Computed values

Crystal  Symmetry  Theory  Result
Zr3Au2  P4/mmm  r2SCAN  DOS at the Fermi level (SOC included) 0.82 per eV per atom
RuIr₃Ga₄  Pmmm  r2SCAN  DOS at the Fermi level (SOC included) 0.18 per eV per atom
WFe2Ni  I-4m2  r2SCAN  DOS at the Fermi level (SOC included) 0.56 per eV per atom; binding energy per atom relative to free atoms (SOC included) 5.19 eV/atom
HfTi₅  P-62m  r2SCAN  DOS at the Fermi level (SOC included) 0.89 per eV per atom; binding energy per atom relative to free atoms (SOC included) 4.85 eV/atom